Computed values

1. tetragonal potassium lithium telluride (KLiTe) [P4/nmm, No. 129]: PBEsol+D3(BJ) conventional cell volume 162.7 Å³, number of atoms in the cell 6
2. MgCdS2 [P-4m2]: PBEsol unit cell volume 94.45 Å³, number of formula units Z 1
3. orthorhombic As3 B4 N1 [Amm2, No. 38]: WC volume of the conventional unit cell (16 atoms) 189.6 Å³
4. Mg4ScNbO8 [I-4]: SevenNet-l3i5 (machine-learned potential) unit cell volume 388.9 Å³, number of formula units Z 2
5. CuSi2 [Fm-3m]: PET-OMat-S (machine-learned potential) unit cell volume 181.4 Å³, number of atoms in the cell 12
6. V4As2CN [P-3m1]: PBEsol unit cell volume (8 atoms) 91.58 Å³, volume per atom 11.45 Å³
7. tetragonal indium gallium aluminum nitride (InGaAl2N4) [I-4, No. 82]: MS0 unit cell volume 188.6 Å³, number of formula units Z 2
8. monoclinic C3 P3 Ta4 Ti2 [C2/c, No. 15]: r2SCAN unit cell volume (48 atoms) 630.7 Å³, volume per atom 13.14 Å³
9. triclinic Al4 Br1 Cl1 I2 Te4 [P1, No. 1]: HSE06+D3 unit cell volume 445.1 Å³, number of atoms in the cell 12
10. trigonal Se1 Sn1 Te3 W1 [P3m1, No. 156]: PBE+D3(BJ) unit cell volume 152.1 Å³, number of atoms in the cell 6
11. trigonal magnesium zirconium nitride (Mg2ZrN2) [P-3m1, No. 164]: rev-vdW-DF2 unit cell volume (5 atoms) 68.30 Å³
12. hexagonal sodium strontium arsenide (NaSrAs) [P-62m, No. 189]: r2SCAN cell volume (Z = 3) 243.5 Å³
13. PtTe [R-3m]: r²SCAN+rVV10 unit cell volume (hexagonal axes) 275.0 Å³, number of atoms in the cell 12, volume per atom 22.92 Å³
14. orthorhombic perovskite CaCrO3: HSE06 unit-cell volume 207.8 Å³, number of atoms in the cell 20
15. AuSb2H4F16 [P-1]: r²SCAN+rVV10 unit cell volume 274.4 Å³, number of formula units Z 1
16. tetragonal radium nickel carbide (RaNiC2) [P4/nmm, No. 129]: r2SCAN unit cell volume (Z = 2) 179.2 Å³